DFT results

C19H14FN3O3 in P-1 was studied in r²SCAN with spin–orbit coupling, where its valence spin splitting equals 0.00 meV, its valence spin splitting coefficient α equals 0.00 eV Å, its conduction spin splitting equals 0.00 meV and its conduction spin splitting coefficient α equals 0.00 eV Å.